Computed values

Calculations on Li2CuPdCl6 (P1) with r2SCAN yield an effective mass of electrons of 5.10 m₀.
With r2SCAN+rVV10, we obtain for K2NpS3 (C2/m) an effective mass of electrons of 15.00 m₀.
Calculations on C10H18 (P21/c) with r2SCAN+D3(BJ) yield an effective mass of electrons of 1.57 m₀.
Calculations on InGaAl2P2Sb2 (P2) with TASK yield an effective mass of electrons of 0.18 m₀.
With r2SCAN+D3(BJ), we obtain for BiSbTe5 (Cm) an effective mass of electrons of 0.18 m₀.
Calculations on InSnF3 (Cmc21) with r2SCAN+rVV10 yield an effective mass of electrons of 0.60 m₀.
Calculations on C7H5CuN6S (P21/c) with r2SCAN+rVV10 yield an effective mass of electrons of 6.50 m₀.
With r2SCAN+U, we obtain for ZnCoFe4O8 (F-43m) an effective mass of electrons of 1.50 m₀.